First-principles data

orthorhombic perovskite bismuth indate (space group Pna21, orthorhombic), O_i, in the growth that favours it most | r2SCAN with HSE06 band edges | formation energy at the VBM for charge state +3: 0.21 eV | formation energy at the VBM for charge state 0: 2.57 eV | formation energy at the VBM for charge state -2: 5.43 eV
Pb2S2SnTe (space group P3m1, trigonal) | PBEsol | min. optical phonon freq. at Γ (imag. as negative): 42.60 1/cm
AlGa2O6Sc (space group C2/c, monoclinic), at 300 K | r2SCAN | cutoff frequency for 50% of the phonon heat transport in 100 nm grains: 99 1/cm | cutoff frequency for 90% of the phonon heat transport in 100 nm grains: 280 1/cm
1T-titanium(IV) selenide | HSE06 + SOC | thermopower S (undoped, a direction, 300 K): -11 uV/K | thermopower S (undoped, a direction, 600 K): -13 uV/K | thermopower S (undoped, a direction, 900 K): -14 uV/K | intrinsic Seebeck coefficient along the c axis at 300 K: -115 uV/K | intrinsic Seebeck coefficient along the c axis at 600 K: -109 uV/K | intrinsic Seebeck coefficient along the c axis at 900 K: -53 uV/K
GdMoO4(110) (space group I41/amd, tetragonal), 2 O termination above GdMo, from the bulk band edges | r2SCAN+U | surface ionization potential: 5.2 eV
indium(II) selenide (space group C2/m, monoclinic), at 300 K | r2SCAN+rVV10 | κL along a: 4.7 W/(m K) | b-axis lattice thermal conductivity: 4.9 W/(m K) | lattice thermal conductivity along [001]: 2.1 W/(m K); vs measured: InSe (γ, R3m): thermal conductivity 8.5 W/(m K) (in the basal plane), thermal conductivity 1.74 W/(m K) (along c)
AsLa8S3Te4 (space group R-3m, rhombohedral) | r2SCAN+rVV10 | density of states at the Fermi level with spin-orbit coupling: 0.37 per eV per atom
YMoRu (space group Imma) | r2SCAN | principal EFG component Vzz at the Ru site: -5.14 ×10²¹ V/m² | asymmetry parameter of the electric field gradient at Ru: 0.25 | magnitude of the Ru quadrupole coupling constant: 57.1 MHz | max. NQR freq. (Ru): 16.9 MHz